Simulation summary

GGA-PBEsol run on orthorhombic ordered CdSe0.5Te0.5 in Pmn2_1 finished: unit cell volume = 248.8 Å³, number of atoms in the cell = 8
MACE-MPA-0 (machine-learned potential) run on Cs2NaCrF6 in Fm-3m finished: unit cell volume (40 atoms) = 706.6 Å³